- TiNbRuAl5 (space group P4/mmm): PET-OMat-S (machine-learned potential) unit cell volume 124.5 Å³, number of formula units Z 1